Compound & Symmetry & Theory & Remark & M_tot per f.u. [μB] \\
\hline
FePt3 & P4/mmm & DFT (PBEsol) & not the ground state & 3.47 \\
Mo6OsPt & Pm-3 & r2SCAN meta-GGA & - & 0.00 \\
SiB3 & Imma & HSE06 hybrid DFT & - & 0.00 \\
Mg2NiS2O2 & Cmmm & DFT (PBEsol) & - & 0.34 \\
MnFePdNi5 & Amm2 & LAK & another spin order may be lower & 10.99 \\
Ca4TlPb3 & Im-3m & DFT (PBEsol) & - & 0.00 \\
Bi2PN & Cmc21 & r²SCAN+rVV10 & - & 0.00 \\
YTiO3 & R3c & optB88-vdW & - & 1.00 \\
KCuBi2O6 & R32 & DFT (PBEsol) & - & 0.00 \\
U2OsAl3 & P63/mmc & mBEEF & - & 5.52 \\
L12 Zr3Al & - & optB86b-vdW & - & 0.00 \\
Ti4PdIn5 & P4/mmm & r2SCAN meta-GGA & - & 0.00 \\
MnCu3Al4 & P4/mmm & r2SCAN meta-GGA & - & 0.00 \\
Mn2FePdNi2 & P4mm & DFT (PBEsol) & another spin order may be lower & 11.78 \\
Sr2Ca3As3 & P63/mcm & r²SCAN+rVV10 & - & 0.92 \\
Mo3C & P4/nmm & DFT (PBEsol) & - & 0.00 \\
ZnFeCr4O8 & F222 & r²SCAN+U & the magnetic order is undecided & 0.00 \\
layered Li2MnO3 & - & RPBE & not the ground state & 3.0 \\
LiNiO2 & Cc & r2SCAN meta-GGA & the magnetic order is undecided & 1.0 \\
Mo2Mn3Si & P63/mmc & r2SCAN meta-GGA & - & 0.00 \\
V3Mn3B4 & Amm2 & DFT (PBE) & another spin order may be lower & 2.97 \\
ErZnF5 & P21/m & r2SCAN meta-GGA & 4f moments left out & 0.00 \\
Sc3GeS2 & P-3m1 & r2SCAN meta-GGA & - & 0.00 \\
LiSmS2 & R-3m & PBEsol+SOC & other calculations of this phase find no net moment & 4.96 \\